First-principles data

CuAu-ordered GaAlN2 was studied in r²SCAN, where its electron Fröhlich parameter αe equals 0.580, its polaronic binding energy of a conduction electron equals 58 meV, its electron polaron mass equals 0.30 m₀, its Fröhlich α (holes) equals 1.21 and its Eb (hole polaron) equals 122 meV. Within r²SCAN, LiCeSn2 (No. 63) is found to have a Ce 5d partial density of states at the Fermi level per eV per Ce atom of 0.43, a Ce 4f partial density of states at the Fermi level per eV per Ce atom of 0.54, a Sn 5s partial density of states at the Fermi level per eV per Sn atom of 0.033 and a Sn 5p partial density of states at the Fermi level per eV per Sn atom of 0.22. Within r²SCAN, La3Ni4Ga4 (No. 217) is found to have an average volume per atom of 19 Å^3/atom. Within r²SCAN+rVV10, AgMg (110) on top of Mo-terminated MoC (0001) is found to have a W_sep of 2.92 J m-2, a work of adhesion (lesser of the work of separation and twice the metal surface energy) of 2.18 J m-2, a wetting angle θ of 0 deg and a metal–substrate distance of 2.43 Å. Within r²SCAN, NbIr (Pmma) is found to have a wavelength of the reflectance dip of 670 nm and a reflectance at the local minimum of the reflection spectrum of 54 %. La4Ag3Zn (No. 123) (at 2 GPa) was studied in PET-OMAD-S (machine-learned potential) (remark: doubtful: it relaxed to a cell whose proportions differ from the given one's by over 8%; without LO-TO splitting), where its highest phonon wavenumber at q = 0 (without LO–TO splitting) equals 132 cm^-1. Within r²SCAN, MoRh2Pt2 (C2/m) is found to have an imaginary dielectric function ε2 (interband only) at 0.5 eV of 150, an imaginary dielectric function ε2 (interband only) at 0.75 eV of 96, an imaginary dielectric function ε2 (interband only) at 1 eV of 67, an imaginary dielectric function ε2 (interband only) at 1.25 eV of 54, an imaginary dielectric function ε2 (interband only) at 1.5 eV of 57 and an imaginary dielectric function ε2 (interband only) at 2 eV of 50. Ba2Zn3Al5 (No. 72) was studied in r²SCAN, where its imaginary dielectric function ε2 (interband only) at 3 eV equals 16 and its imaginary dielectric function ε2 (interband only) at 5 eV equals 4.9. MgFeCrO4 (No. 91) was studied in r²SCAN+U, where its E_f equals -2.4 eV atom⁻¹. LuVO3 perovskite was studied in r²SCAN+U, where its compression modulus equals 204 GPa. Within r²SCAN+rVV10, C10H14CuN2O6Se (No. 2) is found to have a number of 2p electrons per carbon atom in filled states of 2.7, an occupied C 2p band center relative to the valence band maximum of -5.36 eV, a number of 2p electrons per oxygen atom in filled states of 5.0, an occupied O 2p band center relative to the valence band maximum of -3.56 eV, a number of 4p electrons per selenium atom in filled states of 2.2 and an occupied Se 4p band center relative to the valence band maximum of -4.95 eV. N-type carriers in D024 HfPd3 (No. 194) was studied in HSE06 with spin–orbit coupling, where its thermopower at 600 K for a doping level of 1e+18 cm⁻³ equals 3 uV/K, its thermopower at 600 K for a doping level of 1e+19 cm⁻³ equals 3 uV/K, its thermopower at 600 K for a doping level of 1e+20 cm⁻³ equals 3 uV/K and its thermopower at 600 K for a doping level of 1e+21 cm⁻³ equals 4 uV/K. The (110) surface of L12 Pt3Sn (Pm-3m) was studied in r²SCAN, where its WF equals 4.9 eV. The (150) surface plane of Zr2CuSi4 (No. 63) was studied in r²SCAN, where its WF equals 4.5 eV. Within r²SCAN+rVV10 with HSE06 band edges, V_Al in Ag2InAlSe4 (No. 82) (in the growth that favours it most) (remark: further charges may be stable) is found to have a defect formation energy at the valence band maximum (q = 0) of 2.01 eV, a defect formation energy at the valence band maximum (q = -1) of 2.71 eV, a defect formation energy at the valence band maximum (q = -2) of 3.72 eV and a defect formation energy at the valence band maximum (q = -3) of 5.16 eV. Within M06-SX, ZrPt2S2Se4 (No. 156) is found to have a calculated band gap of 0.3 eV.